With r2SCAN + SOC, we obtain for hole carriers in In$_{4}$GeS$_{3}$ in I4/mmm, No. 139 (remark: The undoped crystal's own electrons and holes change the coefficient by 10 μV/K or more up to 10²¹ per cm³ at 300 K, up to 10²¹ at 600 K and up to 10²¹ at 900 K, and the second set's often at heavier doping and lower temperature too. Those values, of which some even have their sign reversed, hang on the overlap, and on giving electrons and holes the same relaxation time. r2SCAN can close a real gap. HSE06 gives these bands no gap) a Seebeck coefficient at 300 K and a carrier concentration of 1e+18 cm⁻³ of -3 μV K⁻¹, a Seebeck coefficient at 300 K and a carrier concentration of 1e+19 cm⁻³ of -3 μV K⁻¹, a Seebeck coefficient at 300 K and a carrier concentration of 1e+20 cm⁻³ of -3 μV K⁻¹ and a Seebeck coefficient at 300 K and a carrier concentration of 1e+21 cm⁻³ of -4 μV K⁻¹. Calculations on Ba$_{6}$Mo$_{3}$O$_{14}$ in P3, No. 143 with HSE yield a max. abs. magnetic moment per Mo atom (within atomic spheres) of 1.06 μ_B.